SiGe₅ (I-4m2, #119)
functional: rev-vdW-DF2
cell volume: 273.2 Å³
number of formula units Z: 2